Calculated properties

- AlHfZn4 [P6/mmm]: r²SCAN unit cell volume 93.51 Å³, number of atoms in the cell 6
- KTi2H7 [Amm2]: r²SCAN unit cell volume 232.2 Å³, number of atoms in the cell 20
- Sn2PbSi [R3m]: r²SCAN+rVV10 unit cell volume (hexagonal axes) 390.2 Å³, number of atoms in the cell 12
- NaCu2InI6 [C2]: r²SCAN+rVV10 unit cell volume (Z = 2) 672.2 Å³, volume per atom 33.61 Å³
- MoO3 (molybdenum(VI) oxide) [I23]: r²SCAN+rVV10 unit cell volume 413.8 Å³, number of atoms in the cell 32, volume per atom 12.93 Å³
- LiF (lithium fluoride): PBEsol unit cell volume (Z = 4) 64.12 Å³
- Zn3Sn2SiO9 [C2]: r²SCAN unit cell volume (30 atoms) 462.0 Å³
- ZnScSe2 [P4/mmm]: PET-OMat-S (machine-learned potential) unit cell volume 82.91 Å³, number of formula units Z 1, volume per atom 20.73 Å³
- FeCl3 (iron(III) chloride) [Cm]: r²SCAN+rVV10 unit cell volume 753.9 Å³, number of atoms in the cell 32
- LuCuBi2 [P4/nmm]: PBEsol unit cell volume (Z = 2) 185.1 Å³, volume per atom 23.14 Å³
- NbTa2SiC4 [P3m1]: PBEsol unit cell volume (8 atoms) 103.7 Å³
- BaGa4Ge3 [P4/mmm]: r²SCAN unit cell volume 174.7 Å³, number of formula units Z 1